Simulation summary

r2SCAN+rVV10 run on monoclinic strontium calcium tin sulfide (SrCa2SnS4) [P2/m] finished: C11 = 103 GPa, C12 = 31.4 GPa, C13 = 44.3 GPa, C22 = 106 GPa, C23 = 41.9 GPa, C33 = 99.1 GPa
DFT (r2SCAN) run on HfTaMo6 [Amm2] finished: average Bader charge of Hf = 1.14 e, average Bader charge of Ta = 0.53 e, average Bader charge of Mo = -0.28 e
r2SCAN+rVV10 run on rock-salt PbSe [Fm-3m], (210) surface, ending in half a plane of PbSe over PbSe, from the bulk band edges finished: surface EA = 3.94 eV [observed: PbSe (Fm-3m): surface electron affinity = 4.2 eV]
r2SCAN with HSE06 band edges run on orthorhombic Al4CO4 [Cmc2_1], C on the Al site (C_Al), site 8b at 0.23 0.34 0.79 finished: number of unpaired electrons in the +1 charge state = 0.00, number of unpaired electrons in the 0 charge state = 1, number of unpaired electrons in the -1 charge state = 0.00, number of unpaired electrons in the -2 charge state = 1
r2SCAN+rVV10 run on amorphous Zr91Y9 oxide (remark: a learned potential made the glass) finished: minimum thermal conductivity κ_min at 300 K from the Cahill model = 1.1 W/mK, high-temperature amorphous limit of thermal conductivity (Cahill–Pohl) = 1.3 W/mK, longitudinal sound velocity v_l = 6.21 km/s, shear wave velocity = 3.24 km/s
DFT (r2SCAN) run on triclinic KAlAs2O7 [P-1], at 600 K finished: phonon thermal conductivity along the a axis = 1.4 W/mK, lattice thermal conductivity κ_l in the b direction = 1.6 W/mK, lattice thermal conductivity along the c axis = 1.4 W/mK
DFT (PBE) run on V5CrAs4 [P4/m] finished: net magnetization = 0.28 μB/atom
r2SCAN+SOC run on monoclinic zinc platinum oxide (Zn2Pt3O8) [C2/m] finished: conductivity-to-relaxation-time ratio (undoped, most conductive direction, 900 K) = 0.0016 ×10¹⁸ per Ω m s, undoped σ/τ along the second-best conducting axis at 900 K = 0.00054 ×10¹⁸ per Ω m s, undoped conductivity-to-relaxation-time ratio in the third most conductive principal direction at 900 K = 0.00049 ×10¹⁸ per Ω m s
DFT (r2SCAN) run on pyrite-type CuTe2 finished: root-mean-square displacement of Cu along one axis at 298 K = 0.134 Å, root-mean-square displacement of Te along one axis at 298 K = 0.110 Å
DFT (r2SCAN) run on orthorhombic titanium cobalt arsenide (TiCoAs) [Pnma], neutral Co monovacancy (V_Co), Co-rich finished: defect formation energy = 0.59 eV
DFT (PBEsol) run on tetragonal Rb2HfIBr5 [I4mm] finished: formation enthalpy = -1.71 eV atom⁻¹
DFT (r2SCAN) run on hexagonal calcium palladium indium germanide (Ca3Pd2In3Ge) [P-62m] (remark: metallic, and in good metals electrons carry most of the heat) finished: K/G = 1.98, v_l = 4.11 km/s, transverse sound velocity = 2.26 km/s, average sound velocity = 2.52 km/s, Debye temperature = 263 K, κ_L,min = 0.59 W/mK
DFT (r2SCAN) run on trigonal rubidium bismuth plutonium oxide (Rb3BiPu2O9) [P3m1] finished: effective DOS N_v (T = 300 K) = 8.5e+20 cm⁻³, VB1–VB2 splitting in the spin channel of the VBM = 0.00 eV, energy offset to the valence-band maximum of the other spin channel = 0.38 eV
DFT (r2SCAN) run on monoclinic scandium palladium silicide (Sc3Pd7Si4) [C2/m] finished: mean interband ε″ (800–2500 nm) = 42
r2SCAN+rVV10 run on monoclinic C11H15N5O6 [P2_1] finished: energy separation between the two highest valence bands = 0.00 eV
hybrid DFT (HSE06) run on AgInSeS [I212121] finished: calculated energy gap = 1.25 eV